Calculated properties

We ran PBEsol on GaAs (0.92 µm, 1e15 cm⁻³ doping) and found that its ΔEf relative to the binaries is 0.0 meV per atom. When +1.7%-strained Ga₃InAs₃Sb is calculated with PBEsol, the ΔEf relative to the binaries is 53.1 meV per atom.